First-principles data

We ran r2SCAN on CsCmO₂ (space group P6₃/mmc, #194) and found that its total magnetization is 0.00 μB per formula unit.
When K₃CmBr₆ (space group P2₁/c, #14) is calculated with r2SCAN+rVV10, the total magnetization is 7 μB per formula unit and the net magnetization is 0.23 T.
When CmIrO₄ (space group P2₁/c, #14) is calculated with r2SCAN, the total magnetization is 5 μB per formula unit, the net magnetization is 0.77 T and the P(E_F) is 93 %.
When CoCm7Cl12 (space group R-3) is calculated with r2SCAN+U+rVV10, the total magnetization is 0.00 μB per formula unit.
We ran r2SCAN+rVV10 on FrCdCmTe₃ (space group Cmcm, #63) and found that its total magnetization is 0.00 μB per formula unit.